{"formula": "AuNiMn2As2", "sg": "P-4m2, No. 115", "xc": "DFT (r2SCAN)", "unit cell volume [Å³]": 103.1, "number of atoms in the cell": 6, "volume per atom [Å³]": 17.19}
{"formula": "In4Sb3Se", "sg": "I-42m, No. 121", "xc": "r2SCAN+rVV10", "unit cell volume (Z = 2) [Å³]": 551.4, "volume per atom [Å³]": 34.46}